{"formula": "Au4Cu5Sn3", "sg": "P3m1", "xc": "GGA-PBE", "unit cell volume (12 atoms) [Å³]": 205.8, "volume per atom [Å³]": 17.15}
{"formula": "TiV2CrN4", "sg": "Cmmm", "xc": "GGA-PBEsol", "remark": "doubtful", "cell volume V (16 atoms) [Å³]": 138.4}
{"formula": "AlB2-type titanium diboride", "sg": "P6/mmm", "xc": "HISS", "volume of the unit cell [Å³]": 24.87, "number of atoms in the cell": 3}
{"formula": "Pd4Cu4Ag", "sg": "P-1", "xc": "r²SCAN", "cell volume V [Å³]": 123.8, "number of formula units Z": 1}
{"formula": "Mg2Zn4S5Se", "sg": "P3m1", "xc": "MACE-MPA-0 (machine-learned potential)", "conventional cell volume (12 atoms) [Å³]": 261.5, "volume per atom [Å³]": 21.79}
{"formula": "ZnS", "sg": "Imm2", "xc": "Stillinger-Weber (force field)", "unit cell volume (Z = 2) [Å³]": 79.01}
{"formula": "CaZn5P4", "sg": "P-3m1", "xc": "DFT-LDA", "unit-cell volume (Z = 1) [Å³]": 167.7}
{"formula": "ZrCo2Sb2", "sg": "I4/mmm", "xc": "SOGGA", "conventional cell volume [Å³]": 173.0, "number of formula units Z": 2}
{"formula": "Rb2PbSe2", "sg": "Ibam", "xc": "r²SCAN", "volume of the conventional unit cell [Å³]": 800.9, "number of formula units Z": 4, "volume per atom [Å³]": 40.05}
{"formula": "ordered KGeAs0.5Sb0.25P0.25", "sg": "Cm", "xc": "GGA-PBEsol", "conventional cell volume (24 atoms) [Å³]": 657.0, "volume per atom [Å³]": 27.38}
{"formula": "Lu2Br5", "sg": "P2_1/m", "xc": "r2SCAN+D3(BJ)", "unit cell volume [Å³]": 393.8, "number of atoms in the cell": 14, "volume per atom [Å³]": 28.13}
{"formula": "UO3", "sg": "Cmmm", "xc": "r2SCAN+rVV10", "unit cell volume (16 atoms) [Å³]": 348.5}
{"formula": "Cu3AsS2Se2", "sg": "Fmm2", "xc": "r²SCAN", "unit-cell volume [Å³]": 630.4, "number of atoms in the cell": 32}
{"formula": "antifluorite magnesium methanide", "xc": "PET-OMat-S (machine-learned potential)", "unit cell volume [Å³]": 163.0, "number of atoms in the cell": 12}
{"formula": "InAl2NP2", "sg": "P3m1", "xc": "r²SCAN", "conventional cell volume (Z = 1) [Å³]": 111.7}
{"formula": "ordered Ge0.5Si0.5C", "sg": "P-4m2", "xc": "GGA-PBEsol", "conventional cell volume [Å³]": 44.33, "number of atoms in the cell": 4, "volume per atom [Å³]": 11.08}
{"formula": "manganese diphosphide (MnP2)", "sg": "Pnnm", "xc": "r²SCAN", "unit cell volume (Z = 2) [Å³]": 81.42, "volume per atom [Å³]": 13.57}
{"formula": "bcc molybdenum", "xc": "LAK", "cell volume [Å³]": 32.72, "number of atoms in the cell": 2}
{"formula": "Ti2Ru2C3N", "sg": "Cmmm", "xc": "GGA-PBEsol", "volume of the conventional unit cell [Å³]": 158.1, "number of formula units Z": 2}
{"formula": "Sr3SnO5", "sg": "Imma", "xc": "r²SCAN", "unit cell volume (Z = 4) [Å³]": 568.4}
{"formula": "3C-gallium(III) phosphide", "xc": "r2SCAN+D3(BJ)-ATM", "unit-cell volume (8 atoms) [Å³]": 160.3, "volume per atom [Å³]": 20.04}
{"formula": "Ti5Zr", "sg": "Amm2", "xc": "PET-OMat-S (machine-learned potential)", "conventional cell volume (Z = 2) [Å³]": 220.3}
{"formula": "VFe2Al", "sg": "P4/mmm", "xc": "r²SCAN", "unit-cell volume [Å³]": 45.63, "number of atoms in the cell": 4, "volume per atom [Å³]": 11.41}
{"formula": "Cs2BaSi4", "sg": "Ima2", "xc": "r2SCAN+D4", "conventional cell volume (Z = 8) [Å³]": 1963, "volume per atom [Å³]": 35.06}